Computed values

V3AsTe3 [P63/m] | r2SCAN | u_rms,∥c(V, 298 K) 0.087 Å | root-mean-square displacement of vanadium perpendicular to the c axis at 298 K 0.080 Å | u_rms,∥c(As, 298 K) 0.063 Å | root-mean-square displacement of arsenic perpendicular to the c axis at 298 K 0.092 Å | u_rms,∥c(Te, 298 K) 0.081 Å | root-mean-square displacement of tellurium perpendicular to the c axis at 298 K 0.085 Å
BaAg2 [P6/mmm] | r2SCAN | u_rms,∥c(Ba, 298 K) 0.116 Å | root-mean-square displacement of barium perpendicular to the c axis at 298 K 0.128 Å | u_rms,∥c(Ag, 298 K) 0.166 Å | root-mean-square displacement of silver perpendicular to the c axis at 298 K 0.121 Å
NaMg3Al6Si6O18(BO3)3(OH)4 [R3m] | r2SCAN | u_rms,∥c(Na, 298 K) 0.092 Å | root-mean-square displacement of sodium perpendicular to the c axis at 298 K 0.150 Å | u_rms,∥c(Mg, 298 K) 0.082 Å | root-mean-square displacement of magnesium perpendicular to the c axis at 298 K 0.066 Å | u_rms,∥c(Al, 298 K) 0.062 Å | root-mean-square displacement of aluminum perpendicular to the c axis at 298 K 0.061 Å
AlC4N2H4Br3 [C2/c] | r²SCAN+rVV10 | √⟨u_a²⟩ of Br at 298 K 0.179 Å | b-axis RMS displacement of Br at 298 K 0.175 Å | u_rms,∥c(Br, 298 K) 0.167 Å
CaZnOS [P63mc] | r2SCAN | u_rms,∥c(Ca, 298 K) 0.114 Å | root-mean-square displacement of calcium perpendicular to the c axis at 298 K 0.085 Å | u_rms,∥c(Zn, 298 K) 0.090 Å | root-mean-square displacement of zinc perpendicular to the c axis at 298 K 0.101 Å | u_rms,∥c(O, 298 K) 0.089 Å | root-mean-square displacement of oxygen perpendicular to the c axis at 298 K 0.094 Å
YSc(BO3)2 [R-3] | r2SCAN | u_rms,∥c(O, 298 K) 0.096 Å | root-mean-square displacement of oxygen perpendicular to the c axis at 298 K 0.079 Å
BaMnTeO6 [P312] | r²SCAN+U | u_rms,∥c(O, 298 K) 0.094 Å | root-mean-square displacement of oxygen perpendicular to the c axis at 298 K 0.087 Å
CuNiFeF6 [P42nm] | r²SCAN+U | u_rms,∥c(Cu, 298 K) 0.076 Å | root-mean-square displacement of copper perpendicular to the c axis at 298 K 0.091 Å | u_rms,∥c(Ni, 298 K) 0.076 Å | root-mean-square displacement of nickel perpendicular to the c axis at 298 K 0.083 Å | u_rms,∥c(Fe, 298 K) 0.078 Å | root-mean-square displacement of iron perpendicular to the c axis at 298 K 0.086 Å
NiCoRhO4 [P4122] | r²SCAN+U | u_rms,∥c(O, 298 K) 0.074 Å | root-mean-square displacement of oxygen perpendicular to the c axis at 298 K 0.075 Å
BaCuS3 [P21] | r²SCAN+rVV10 | √⟨u_a²⟩ of Ba at 298 K 0.125 Å | b-axis RMS displacement of Ba at 298 K 0.117 Å | u_rms,∥c(Ba, 298 K) 0.122 Å | √⟨u_a²⟩ of Cu at 298 K 0.124 Å | b-axis RMS displacement of Cu at 298 K 0.127 Å | u_rms,∥c(Cu, 298 K) 0.125 Å